With r2SCAN, we obtain for a cubic perovskite MoBaO3(111) slab (top layer Mo, then BaO3) an E_vac − E_F of 2.8 eV.
Calculations on InTlB2O6 in R-3 (-3% (11-20) biaxial strain) with r2SCAN yield a m_e* of 0.48 mₑ.
With r2SCAN, we obtain for AgCo4La8 in C2/m a mean net atomic charge of La from Bader analysis of 0.81 e, a mean net atomic charge of Co from Bader analysis of -1.35 e and a mean net atomic charge of Ag from Bader analysis of -1.08 e.
Calculations on C14H18O10S2 in P-1 with r2SCAN+rVV10 yield a B/G ratio of 1.77, a longitudinal wave speed c_L of 3.88 km/s, a v_t of 2.20 km/s, an average speed of sound of 2.45 km/s, a θ_Debye of 341 K and a κ_L,min of 1.0 W/mK.
With r2SCAN, we obtain for Zn migration by the interstitial mechanism in MgO (rock-salt, charge 0) (remark: this method missed its lab check) an E_mig for diffusion in three dimensions of 0.87 eV.
Calculations on PaTl2LiTe4 in P2/m with r2SCAN+rVV10 shifted to the HSE06 gap yield a RI at 589 nm (vibration direction 46° from a) of 3.60, an index of refraction along b at a wavelength of 589 nm of 3.86 and a RI at 589 nm (28° from the c axis) of 4.14.
With r2SCAN+rVV10, we obtain for BaRbBr3 in Pnma an electron occupation of the 4p subshell per rubidium atom of 6.0, an occupied Rb 4p band centre relative to the VBM of -8.92 eV, an electron occupation of the 5p subshell per barium atom of 6.0, an occupied Ba 5p band centre relative to the VBM of -11.14 eV, an electron occupation of the 4p subshell per bromine atom of 5.8 and an occupied Br 4p band centre relative to the VBM of -0.96 eV.
With r2SCAN, we obtain for Y3Ni2Ge2 in Immm an electron occupation of the 4p subshell per germanium atom of 3.3 and a barycentre of the filled part of the Ge 4p band referenced to the Fermi energy of -2.43 eV.
With r2SCAN, we obtain for CuNiIn2 in P4/mmm (in the Mg2NiCu lattice) a phonon contribution to the basal-plane electrical resistivity at 300 K of 5.870 uOhm cm, a phonon contribution to the c-axis resistivity at 300 K of 6.094 uOhm cm, a dimensionless electron–phonon coupling λ_el-ph of 0.245 and an electron mean free path at 300 K of 22.47 nm.
Calculations on CoRu3W4 in I4/mmm (in the Ta4Ru3Co lattice) with r2SCAN yield an electronic density of states near the Fermi level (within about 0.2 eV) of 0.915 states/eV per atom, a spin polarization around the Fermi energy of -14.09 % and a maximum atom-resolved spin moment of 1.837 Bohr magnetons.
With r2SCAN, we obtain for Ag6RuF12 in R-3 a B/G ratio of 5.82, a longitudinal wave speed c_L of 3.28 km/s, a v_t of 1.23 km/s, an average speed of sound of 1.39 km/s, a θ_Debye of 168 K and a κ_L,min of 0.52 W/mK.
With r2SCAN+rVV10, we obtain for ordered Ge0.5Si0.5As0.5P0.5 in P3m1 (absolute temperature 300 K) a wavenumber below which vibrational modes carry 50% of the heat current of 69 1/cm and a wavenumber below which vibrational modes carry 90% of the heat current of 159 1/cm.
With r2SCAN, we obtain for Sm3NaSiS7 in P63 a compression modulus of 71 GPa.
With r2SCAN + spin-orbit coupling, we obtain for zinc tetraphosphide in P41212 (remark: The undoped crystal's own electrons and holes change the coefficient by 10 μV/K or more up to 10¹⁸ per cm³ at 900 K, and the second set's often at heavier doping and lower temperature too. Those values hang on the gap, and on giving electrons and holes the same relaxation time. r2SCAN usually makes a gap too narrow. HSE06 gives these bands a gap of 1.55 eV) a conductivity-to-relaxation-time ratio (undoped, a direction, 600 K) of 0.00034 ×10¹⁸ per Ω m s, a conductivity-to-relaxation-time ratio (undoped, a direction, 900 K) of 0.023 ×10¹⁸ per Ω m s, an intrinsic σ/τ along c at 600 K of 0.00025 ×10¹⁸ per Ω m s and an intrinsic σ/τ along c at 900 K of 0.015 ×10¹⁸ per Ω m s.
Calculations on a Pd2PrSi2(104) slab in I4/mmm with r2SCAN yield an E_surf of 1.4 J m⁻².
With PET-OMat-S (machine-learned potential), we obtain for AlInNAs in R3m an average volume per atom of 19 Å³ per atom.
With HSE06, we obtain for CmTeI in Pmmn a calculated minimum direct band gap of 2.28 eV and a calculated electronic band gap E_g with SOC included of 2.00 eV.
With r2SCAN, we obtain for ordered ScHf0.5Zr0.5N2 in P2/m a resistivity–mean free path product along the worst axis of 11.7 ×10⁻¹⁶ Ω m².
Calculations on AuPd in P-6m2 with HSE06 yield an electronic density of states near the Fermi level (within about 0.2 eV) of 0.425 states/eV per atom and a mean Fermi speed of 6.803 10⁵ m/s.
With r2SCAN, we obtain for Ga7Mn5Sc in Imm2 a resistivity–mean free path product along the worst axis of 44.0 ×10⁻¹⁶ Ω m².
With revTPSS, we obtain for AlNiY in P-62m an E_form of -0.6 eV/atom.
With r2SCAN, we obtain for AuWTi2 in P4/mmm a reflectivity at 450 nm of 54 %, a reflectivity at 550 nm of 60 %, a reflectivity at 633 nm of 57 % and a reflectivity at 650 nm of 57 %.
Calculations on ordered BeTe0.75Se0.25 in P-4m2 with r2SCAN+rVV10 yield an E_form of -0.6 eV/atom.
With r2SCAN, we obtain for Yb4As2O in I4/mmm a D(E_F) of 0.14 per eV per atom.
With MS-B86bl, we obtain for SnTaMoS6 in P3m1 (at 1.5 GPa) an electronic density of states near the Fermi level (within about 0.2 eV) of 0.326 states/eV per atom.
Calculations on Ga3ZrHf2 in Cmmm (+0.75% (001) biaxial strain) with PBEsol yield a lowest zone-center optical phonon frequency (negative if imaginary) of 107.0 1/cm.
With r2SCAN, we obtain for Sn6SSe4Te in P3m1 (remark: doubtful) a lattice parameter c of 21.43 angstrom.
With r2SCAN, we obtain for ZnIrMgSc in F-43m a wavelength of the reflectance dip of 550 nm and a reflectance at the local minimum of the reflection spectrum of 35 %.
Calculations on Y3Se4O12F in P63 with r2SCAN yield a hole effective mass along the c axis of 7.5 mₑ.
With r2SCAN with HSE06 band edges, we obtain for an In substitutional on Sn (In_Sn) in SnBa2 in Pnma (at the chemical potential limit most favorable to the defect) a formation energy E_f of the defect with charge +2 for a Fermi level at the top of the valence band of 0.65 eV, a formation energy E_f of the defect with charge +1 for a Fermi level at the top of the valence band of 0.17 eV, a formation energy E_f of the defect with charge 0 for a Fermi level at the top of the valence band of 0.21 eV and a formation energy E_f of the defect with charge -1 for a Fermi level at the top of the valence band of 0.51 eV.
Calculations on MgYLa14 in Amm2 with r2SCAN yield an average volume per atom of 36 Å³ per atom.
With BEEF-vdW, we obtain for ZrSc2Mg in P4/mmm an electronic density of states near the Fermi level (within about 0.2 eV) of 1.166 states/eV per atom and a mean Fermi speed of 2.232 10⁵ m/s.